Formula, Space group, Method, Fastest magnon speed [km/s]
Li3SrMnN3, R-3, DFT-r2SCAN, 15